First-principles data

1. C10H8N2S [P-1], at 1.5 GPa: r2SCAN+D3(BJ) distance from H to its farthest first-shell neighbor 1.087 Å, volume change -8.737 %